First-principles data

Compound, Symmetry, Theory, Remark, Result
Ni₈Ga₂Sb, C2/m, DFT (r2SCAN), -, cell volume (22 atoms) 258.5 Å³; volume per atom 11.75 Å³
Mo2InGaO8, Imm2, HISS, -, volume of the unit cell 265.7 Å³; number of formula units Z 2; volume per atom 11.07 Å³
Ca₂Rh₃IrP₄, P-4m2, DFT (r2SCAN), -, volume of the unit cell (10 atoms) 160.2 Å³
MgPd₅In₂, I4/mmm, DFT (r2SCAN), -, unit cell volume 261.8 Å³; number of formula units Z 2; volume per atom 16.36 Å³
YRuPtSi₂, I-4m2, DFT (r2SCAN), -, cell volume V 165.3 Å³; number of formula units Z 2; volume per atom 16.53 Å³
HfRuNiSi2, I-4m2, DFT-PBEsol, -, volume of the unit cell 141.2 Å³; number of formula units Z 2
Zn₃Ga, I4/mmm, DFT-PBEsol, -, cell volume 119.3 Å³; number of atoms in the cell 8
Na₁₀AsPO₈Te₂, P-4m2, DFT (r2SCAN), -, unit cell volume (22 atoms) 427.5 Å³
CaZrMn₄Si₄, P4/mmm, DFT (r2SCAN), -, volume of the conventional unit cell 153.0 Å³; number of atoms in the cell 10
BaSiF₆, R-3m, PET-OMAD-S (machine-learned potential), -, volume of the conventional unit cell (hexagonal axes) 312.8 Å³; number of formula units Z 3
ZnFe₂Se₄, Fd-3m, PET-OMat-S (machine-learned potential), not the ground state, volume of the conventional unit cell (56 atoms) 1073 Å³; volume per atom 19.15 Å³
NiCu2Be2, I4/mmm, DFT (r2SCAN), -, volume of the unit cell 95.80 Å³; number of formula units Z 2
KNaNb₂O₆, R3, DFT-PBE, -, unit cell volume (hexagonal axes) 434.6 Å³; number of atoms in the cell 30
TiNbO₄, I-4m2, DFT (r2SCAN), -, cell volume (Z = 2) 148.5 Å³; volume per atom 12.37 Å³
Cd₄HgSe₂Te₃, Imm2, DFT-PBEsol, -, unit cell volume 634.0 Å³; number of formula units Z 2; volume per atom 31.70 Å³
BiGaO₃, Pmc2₁, DFT (r2SCAN), -, volume of the conventional unit cell 259.4 Å³; number of atoms in the cell 20
Ba₉Ga₄, I4/m, DFT (r2SCAN), -, unit-cell volume (Z = 2) 1076 Å³
LiAg₃Sr₄As₄, I-42m, DFT (LDA), -, cell volume (24 atoms) 542.7 Å³
ScTaO4, C2/c, DFT (r2SCAN), -, conventional cell volume (Z = 4) 265.8 Å³
TiNbCN, P-3m1, DFT-PBEsol, -, unit cell volume 84.23 Å³; number of formula units Z 2
La₂RuAlO₆, P4/mmm, DFT-PBEsol, -, unit cell volume 113.9 Å³; number of formula units Z 1
TaWRu₃Co₃, P4mm, MACE-MPA-0 (machine-learned potential), -, unit-cell volume (8 atoms) 107.6 Å³
Cd₂Mg₅Se₇, R3m, DFT (LDA), -, cell volume V (hexagonal axes) 1109 Å³; number of formula units Z 3
Pb₃ZnSSe₃, Amm2, GAM, doubtful: it relaxed to a cell whose proportions differ from the given one's by over 8%, cell volume 511.3 Å³; number of formula units Z 2
Ga₄Ti₃O₁₂, C2/m, DFT (r2SCAN), -, unit cell volume 413.8 Å³; number of formula units Z 2
Ir4SiGe, Pmn21, PET-MAD-S 1.6 (machine-learned potential), -, unit cell volume 165.8 Å³; number of formula units Z 2
Pr₅GdO₈, P3m1, DFT (r2SCAN), -, conventional cell volume 244.9 Å³; number of atoms in the cell 14
Sr₆YCr(BO₃)₆, R-3, r²SCAN+U, -, unit cell volume (hexagonal axes) 1177 Å³; number of formula units Z 3
Ti₂P₄Te, P-6m2, PET-OMAD-S (machine-learned potential), -, volume of the unit cell (7 atoms) 166.6 Å³; volume per atom 23.81 Å³
SrMg₂Pt, Cmcm, DFT (r2SCAN), -, cell volume V (Z = 4) 398.4 Å³; volume per atom 24.90 Å³
Lu₄CS₂, Cmmm, r²SCAN+SOC, -, unit cell volume (Z = 2) 286.3 Å³
Sr₂CuO₃, Immm, MACE-MPA-0 (machine-learned potential), -, unit-cell volume (12 atoms) 179.3 Å³; volume per atom 14.94 Å³